When Sr9Sn3O2 (space group P-3m1) is calculated with DFT-HSE06, the calculated E_g^dir is 0.34 eV.
We ran rev-vdW-DF2 on ZnSnF4 (space group C2) and found that its calculated E_g^dir is 3.39 eV.
We ran DFT-HSE06 on Mo(PO4)2 (space group P-3m1) and found that its calculated E_g^dir is 2.24 eV and its calculated SOC-corrected band gap is 2.21 eV.
When Cs4Fe2O5 (space group C2/c) is calculated with DFT-HSE06, the calculated E_g^dir is 3.88 eV, the theoretical density is 4.79 g/cm^3 and the signed distance to the hull of all other phases (positive above) is -10 meV per atom.
We ran r²SCAN+U on Sr2PuO4 (space group Pbam) and found that its calculated E_g^dir is 2.09 eV and its calculated SOC-corrected band gap is 1.99 eV.
When lacunar spinel GaMo4S8 (space group F-43m) is calculated with DFT-HSE06, the calculated E_g^dir is 1.10 eV.
When TaO(AsO4) (space group C2/c) is calculated with DFT-HSE06, the calculated E_g^dir is 5.35 eV.
We ran DFT-HSE06 on RbAgF4 (space group I4/mcm) and found that its calculated E_g^dir is 4.10 eV and its calculated SOC-corrected band gap is 3.97 eV.
When K4Ca(CN2)3 (space group Im-3m) is calculated with DFT-HSE06, the calculated E_g^dir is 5.25 eV and the calculated SOC-corrected band gap is 4.92 eV.
When KCaPuBr6 (space group P-31c) is calculated with r²SCAN+U, the calculated E_g^dir is 2.00 eV and the calculated SOC-corrected band gap is 1.85 eV.
When Fr2HfTe3O12 (space group R-3m) is calculated with DFT-HSE06, the calculated E_g^dir is 3.81 eV, the calculated SOC-corrected band gap is 3.32 eV and the calculated smallest same-k valence-to-conduction gap with SOC is 3.73 eV.
We ran DFT-r2SCAN on CsNa2AuO2 (space group Pnnm) and found that its calculated E_g^dir is 2.32 eV and its calculated SOC-corrected band gap is 2.11 eV.
We ran DFT-HSE06 on KAuO2 (space group Pmmm) and found that its calculated E_g^dir is 3.40 eV, its calculated SOC-corrected band gap is 2.94 eV and its calculated smallest same-k valence-to-conduction gap with SOC is 3.46 eV.
We ran DFT-HSE06 on InIrSe3 (space group C2/m) and found that its calculated E_g^dir is 0.83 eV, its calculated SOC-corrected band gap is 0.73 eV and its calculated smallest same-k valence-to-conduction gap with SOC is 0.82 eV.
When HgAl2Sb2Te (space group Imm2) is calculated with DFT-HSE06, the calculated E_g^dir is 1.47 eV.
When SrFe2(PO4)2 (space group P2_1/c) is calculated with DFT-HSE06, the calculated E_g^dir is 4.03 eV.
We ran DFT-HSE06 on Sn2O3 (space group R-3) and found that its calculated E_g^dir is 3.50 eV, its calculated SOC-corrected band gap is 3.20 eV and its calculated smallest same-k valence-to-conduction gap with SOC is 3.48 eV.
We ran DFT-HSE06 on La2Zn2O5 (space group Cc) and found that its calculated E_g^dir is 4.40 eV.
When Cs2HfSe3 (space group Cmcm) is calculated with DFT-HSE06, the calculated E_g^dir is 2.37 eV, the calculated SOC-corrected band gap is 2.34 eV and the calculated smallest same-k valence-to-conduction gap with SOC is 2.34 eV.
We ran r²SCAN+rVV10 on CaAgBi (space group P63mc) and found that its calculated E_g^dir is 0.12 eV and its calculated SOC-corrected band gap is 0.00 eV.
When HfSnO3 (space group R-3) is calculated with DFT-HSE06, the calculated E_g^dir is 4.11 eV.
When Os3GaAlSi3 (space group P-1) is calculated with DFT-HSE06, the calculated E_g^dir is 1.16 eV.
We ran r²SCAN+rVV10 on Na3Ag3Sb2 (space group R-3m) and found that its calculated E_g^dir is 0.79 eV and its calculated SOC-corrected band gap is 0.35 eV.
We ran DFT-HSE06 on Ba4Nb2O9 (space group P-3m1) and found that its calculated E_g^dir is 4.54 eV and its calculated SOC-corrected band gap is 4.49 eV.
When Cs2RbI3 (space group P-3m1) is calculated with DFT-HSE06, the calculated E_g^dir is 4.95 eV, the calculated SOC-corrected band gap is 4.61 eV and the calculated smallest same-k valence-to-conduction gap with SOC is 4.61 eV.
We ran DFT-r2SCAN on Li2(BF4)F (space group I41/amd) and found that its calculated E_g^dir is 8.72 eV.
We ran DFT-HSE06 on Ba6Sr3CaGe4N12 (space group P1) and found that its calculated E_g^dir is 2.59 eV, its theoretical density is 5.39 g/cm^3 and its signed distance to the hull of all other phases (positive above) is 1 meV per atom.
When Hg3CdTe2S2 (space group C2) is calculated with DFT-HSE06, the calculated E_g^dir is 0.45 eV and the calculated SOC-corrected band gap is 0.31 eV.
When fangite (Tl3AsS4) (geometry optimized at the r²SCAN+rVV10 level) is calculated with r²SCANh, the calculated E_g^dir is 2.28 eV. In the lab, it shows a band gap of 1.8 eV.
When BaO (space group F-43m) is calculated with DFT-HSE06, the calculated E_g^dir is 4.86 eV and the calculated SOC-corrected band gap is 3.51 eV. Experimentally, BaO (NaCl type, Fm-3m) has a smallest direct gap of 3.98 eV (single crystal, 2 K, direct gap at X point). Experimentally, BaO (rocksalt, Fm-3m) has a band gap of 4.0 eV.
When Cs3Ag(PO4)2 (space group C2/m) is calculated with DFT-HSE06, the calculated E_g^dir is 1.95 eV and the calculated SOC-corrected band gap is 1.88 eV.
When NaAuSe2 (space group P21/c) is calculated with DFT-HSE06, the calculated E_g^dir is 1.73 eV, the calculated SOC-corrected band gap is 1.57 eV and the calculated smallest same-k valence-to-conduction gap with SOC is 1.72 eV.